Crystal  Space group  Functional  Remark  Result
Ir2PtZn8  Cmmm  r²SCAN  -  unit cell volume (Z = 2) 327.4 Å³
RbInBiH  P3m1  HSE  -  unit cell volume 126.7 Å³; number of formula units Z 1
La2Ni2GeSi  P-6m2  GGA-PBEsol  -  unit cell volume 121.3 Å³; number of formula units Z 1
Sc2InGaO6  R3  GGA-PBEsol  -  unit cell volume (hexagonal axes) 340.0 Å³; number of formula units Z 3
SrAg2GeSe2S2  C2  r²SCAN  -  unit cell volume 387.4 Å³; number of formula units Z 2
SrLaAsSe  C2  PET-MAD-S 1.6+D3(BJ) (machine-learned potential)  -  unit cell volume (32 atoms) 952.5 Å³
YGa2  P6/mmm  GGA-PBE  -  unit cell volume (3 atoms) 63.76 Å³; volume per atom 21.25 Å³
LaCoCu2  R3m  r2SCAN+rVV10  -  unit cell volume (hexagonal axes, 12 atoms) 212.2 Å³
Ca2CdSbBi  Cmc21  MACE-MPA-0 (machine-learned potential)  -  unit cell volume (20 atoms) 612.2 Å³
rock-salt HfC  Fm-3m  GGA-PBEsol  -  unit cell volume (Z = 4) 97.76 Å³
HgNb8P4Se8  P-6m2  r2SCAN+rVV10  -  unit cell volume (21 atoms) 434.5 Å³
Ba3SrRu2O9  P-3m1  r²SCAN  -  unit cell volume (15 atoms) 221.0 Å³
NaLiSe  P4/nmm  vdW-DF-cx  -  unit cell volume (Z = 2) 123.2 Å³
CsReH8  C2/m  r²SCAN  -  unit cell volume (Z = 4) 570.0 Å³
antifluorite Li2O  -  r2SCAN+D4  -  unit cell volume (Z = 4) 94.85 Å³; volume per atom 7.904 Å³
La2SeS2  Pnma  HSE  -  unit cell volume 518.6 Å³; number of atoms in the cell 20
Ba2IrAl  R3m  r²SCAN  -  unit cell volume (hexagonal axes) 447.7 Å³; number of atoms in the cell 12
Be2GeSiAs4  Cc  r2SCAN+rVV10  -  unit cell volume 1228 Å³; number of atoms in the cell 64
Mg3B2N4  P42/n  r²SCAN  -  unit cell volume 250.2 Å³; number of formula units Z 2
CoP3  Im-3  BEEF-vdW  -  unit cell volume (Z = 8) 464.3 Å³; volume per atom 14.51 Å³
MnP9F2  P-3m1  r2SCAN+rVV10  -  unit cell volume (24 atoms) 462.7 Å³
Cu2MnTiS4  I-42m  GGA-PBE  not the ground state  unit cell volume 316.1 Å³; number of atoms in the cell 16; volume per atom 19.76 Å³
NaCl-type BaSe  -  PET-OMat-S+D3(BJ) (machine-learned potential)  -  unit cell volume (8 atoms) 288.6 Å³
MgPd2H2  I4/mmm  r²SCAN  -  unit cell volume 103.4 Å³; number of formula units Z 2; volume per atom 10.34 Å³
Cu4Cd2SnSiS2Se6  Cm  r²SCAN  -  unit cell volume 723.6 Å³; number of formula units Z 2
Nb2VC2  P4/mbm  DFT-LDA  -  unit cell volume 106.5 Å³; number of atoms in the cell 10
ZnCd3Se4  P-43m  PET-OMat-S (machine-learned potential)  -  unit cell volume 225.8 Å³; number of formula units Z 1
SrCa2Zn2P4  C2/m  MACE-MPA-0 (machine-learned potential)  -  unit cell volume 389.9 Å³; number of formula units Z 2
Zr3SiO8  I-42m  MACE-MPA-0 (machine-learned potential)  -  unit cell volume 268.5 Å³; number of atoms in the cell 24
YAsO2S  P3m1  MACE-MPA-0+D3(BJ) (machine-learned potential)  -  unit cell volume (Z = 1) 75.81 Å³
LiScSnPbO6  R3  GGA-PBEsol  -  unit cell volume (hexagonal axes) 361.8 Å³; number of atoms in the cell 30
LuIrB2  Pnma  r²SCAN  -  unit cell volume (16 atoms) 192.2 Å³